According to r2SCAN with HSE06 band edges, a Co atom occupying a Mg lattice site in rhombohedral ordered Mg0.8Hg0.2S [R3m] (site 3a at 0 0 0) has a unpaired electrons (charge +1) of 4 and a unpaired electrons (charge 0) of 3.